Computed values

Compound; Space group; System; Theory; Calculated E_g [eV]; measured
ZrSiC2; P3m1; +2.4% biaxial strain parallel to (0001); r2SCAN0; 2.4; -
CuCrSnS4; Imma; -; HSE06; 1.3; CuCrSnS4 (cubic, Fd-3m): band gap = 0.9 eV
W5RuN6; P-6m2; -; HSE06; 0.0; -
K2MnS2; Ibam; -; HSE06; 3.5; -
Al2Ga2Sb3As; P3m1; -; HISS+SOC; 0.7; -
GaAl2As3; I-4m2; at 2 GPa; GW (G0W0 from r2SCAN); 2.0; -
Ti2Te; C2/m; -; HSE06; 0.0; -
B1 PbS; -; -; GW (G0W0 from r2SCAN); 0.9; band gap = 0.41 eV (direct)
Sr3Nb2O7; I4/mmm; -; r2SCAN; 0.0; -
MnTe2; Cmce; +0.8% biaxial strain in the (001) plane; HSE06; 0.0; -
CV2; P-3m1; uniaxial strain ∥ [0001]: +2%; PBEsol+DMFT; 0.0; unstrained VC0.5 (alloy, orthorhombic, Pbcn): band gap = 0 eV (a metal, no gap)
Li2YAlO4; I-42m; -; evGW0@r2SCAN; 7.6; -